Computed values

PBEsol+DMFT predicts that Co2RhSc3 (No. 139) (under an applied pressure of 1.5 GPa) has a Sommerfeld coefficient γ of 9.252 mJ/(mol K²).
PBEsol+DMFT predicts that a (11-20)-oriented MoMnP2 surface (No. 194) (6.4-Å-thick slab) has a Sommerfeld coefficient γ of 19.000 mJ/(mol K²).
r2SCAN gives GdAuSn (P63mc) an energy above the convex hull of 33 meV atom⁻¹, an E_coh of 4.45 eV atom⁻¹, a DOS at the Fermi level of 0.12 per eV per atom, a Sommerfeld constant without mass enhancement of 0.84 mJ/(mol K²), a mass per unit volume of 10.94 g/cm^3 and a formation energy with SOC of -0.899 eV atom⁻¹.
r²SCAN+U gives RuNiSbO6 (No. 163) a molar heat capacity at constant volume at 50 K of 18.9 J/(mol K), a molar heat capacity at constant volume at 100 K of 58.5 J/(mol K), a molar heat capacity at constant volume at 200 K of 124.2 J/(mol K), a molar heat capacity at constant volume at 298 K of 163.8 J/(mol K), a molar heat capacity at constant volume at 600 K of 206.1 J/(mol K) and a molar heat capacity at constant volume at 1000 K of 216.9 J/(mol K).